Simulation summary

r2SCAN+U predicts that MgCoBO4 (space group Pnma) has an E_hull of 0.0 meV per atom and a D_calc of 4.35 g/cm³.